GGA-PBEsol run on Nb3MnC (space group #63) finished: conventional cell volume = 277.8 Å³, number of atoms in the cell = 20
LDA run on TiCo7 (space group Fm-3m) finished: conventional cell volume (Z = 4) = 332.0 Å³, volume per atom = 10.37 Å³